DFT results

## Mo1 Pt1 Ti1 V1 (space group F-43m, cubic)
r²SCAN results
TC: 321 K
mean-field ordering temperature: 376 K
TCW: 376 K
energy width of the spin-wave spectrum: 295 meV

## Cu1 H1 O5 S1 Tl1 (space group P21/m, monoclinic)
r²SCAN+U+rVV10 results
TC: 0.77 K
mean-field ordering temperature: 8.0 K
TCW: 8.0 K
energy width of the spin-wave spectrum: 10 meV

## YCu3Ni4O12 (space group Im-3)
r²SCAN results
TC: 414 K
mean-field ordering temperature: 623 K
TCW: 623 K
energy width of the spin-wave spectrum: 701 meV

## Cr1 Fe2 V5 (space group I4/mmm, tetragonal)
r²SCAN results
TC: 1290 K
mean-field ordering temperature: 1800 K
TCW: -3830 K
energy width of the spin-wave spectrum: 688 meV

## Co2 Ga5 Zn1 (space group P42/m, tetragonal)
r²SCAN results
TC: 132 K
mean-field ordering temperature: 167 K
TCW: 167 K
energy width of the spin-wave spectrum: 266 meV

## CsPb3Cu4Cl12 (space group R32)
r²SCAN results
TC: 24 K

## YSc2Al (space group P4/mmm)
r²SCAN results
TC: 218 K
mean-field ordering temperature: 302 K
TCW: 302 K
energy width of the spin-wave spectrum: 466 meV

## In2 Ni9 Ta1 (space group P4/mmm, tetragonal)
r²SCAN results
TC: 42 K
mean-field ordering temperature: 64 K
TCW: 62 K
energy width of the spin-wave spectrum: 282 meV